DFT results

Compound, Symmetry, Theory, Electronic DOS at the Fermi energy [per eV per atom]
LaYAuZn intermetallic, P4mm, r2SCAN, 0.59